First-principles data

Q: What does PBE+U give for spinel HgCr₂Se₄?
A: The magnetization M is 0.86 μB per atom.
In experiments on HgCr2Se4 (Fd-3m), the saturation moment per atom is 0.771 μB (spinel, 4 K).

Q: What does r2SCAN+U give for Rb₃Li₂UCl₉ in P3̄m1?
A: The magnetization M is 0.13 μB per atom.

Q: What does DFT (PBEsol) give for MnGe₄S₅ in I4 (AFM stacking of FM (110) layers)?
A: The magnetization M is 0.00 μB per atom.

Q: What does rev-vdW-DF2 give for ZrS3 in P21/m?
A: The magnetization M is 0.00 μB per atom.

Q: What does DFT (r2SCAN) give for FeAl₅ in Pmma?
A: The magnetization M is 0.00 μB per atom.

Q: What does DFT (r2SCAN) give for ZrFe₂Si₂ in I4/mmm?
A: The magnetization M is 0.00 μB per atom.

Task: estimate the DFT (r2SCAN) result for Bi₂SeS₂ in R3̄m.
Answer: magnetization M 0.00 μB per atom

Task: estimate the r2SCAN+U+rVV10 result for Co(BF4)2 in C2/c.
Answer: magnetization M 0.27 μB per atom

Task: estimate the DFT (PBEsol) result for Ni₆In in R3̄.
Answer: magnetization M 0.32 μB per atom

Task: estimate the DFT (r2SCAN) result for Mn₄PuS₈ in R3̄m.
Answer: magnetization M 1.54 μB per atom

Q: What does DFT (r2SCAN) give for Sr₂YAgCu₂O₇ in Ima2?
A: The magnetization M is 0.00 μB per atom.

Task: estimate the DFT (r2SCAN) result for Rb₃MnH₅ in I4/mcm.
Answer: magnetization M 0.00 μB per atom